Calculated properties

Q: What does r2SCAN give for K₂SnF₆ (Fm3̄m, cubic)?
A: The unit-cell volume is 598.0 Å³, the number of formula units Z is 4 and the volume per atom is 16.61 Å³.

Q: What does PBE give for CsW2O6 (Fd-3m)?
A: The unit cell volume (Z = 8) is 1137 Å³.

Task: estimate the PBE+D4 result for CaF₂ (P4₂/mnm, tetragonal).
Answer: cell volume V 98.84 Å³ and number of atoms in the cell 6

Q: What does PBEsol give for Pb₄CdS₃Se₂ (I4/mmm, tetragonal)?
A: The unit cell volume (20 atoms) is 517.8 Å³.